compound, symmetry, system, method, remark, result
ordered W₀.₅Mo₀.₅, #11, -, r²SCAN, -, DOS at EF 0.46 per eV per atom
MnZrO3, R3c, -, r²SCAN, -, V/N 12 A^3/atom
Au₂ZnAl₆, #71, -, r²SCAN, -, plasma frequency 6.26 eV; root-mean-square Fermi velocity 10.3 ×10⁵ m/s; ρλ 14.1 ×10⁻¹⁶ Ω m²; lowest Drude plasma frequency 5.72 eV; maximum plasma frequency 6.61 eV; resistivity scaling figure of merit ρλ for the best axis 12.8 ×10⁻¹⁶ Ω m²
CsFe₂SnCl₈, #12, -, r2SCAN+U+rVV10, -, average partial charge on cesium by Bader partitioning 0.90 e; average partial charge on iron by Bader partitioning 1.49 e; average partial charge on tin by Bader partitioning 1.39 e; average partial charge on chlorine by Bader partitioning -0.66 e
BaMg₄Zn, #51, -, r²SCAN, -, 400–700 nm absorption cross section per volume of a sphere in water in the small-particle limit 14 μm²/μm³; 700–1350 nm absorption cross section per volume of a sphere in water in the small-particle limit 4.5 μm²/μm³
PdO₂, #58, -, r2SCAN+rVV10, -, bulk modulus K 122 GPa
RbNbWO₆, #74, -, r²SCAN, -, electric field gradient Vzz at Rb 0.135 ×10²¹ V/m²; EFG asymmetry (Rb) 0.48; abs(CQ) for Rb 0.437 MHz; maximum rubidium nuclear quadrupole resonance (NQR) frequency 0.227 MHz; electric field gradient Vzz at Nb -5.64 ×10²¹ V/m²; EFG asymmetry (Nb) 0.45
BaRh₂Sn, #194, "(101̄0) face, 7.9-Å-thick slab", BLYP, doubtful, density of electronic states g(E) within roughly 0.2 eV on either side of the Fermi level 0.882 states/eV per atom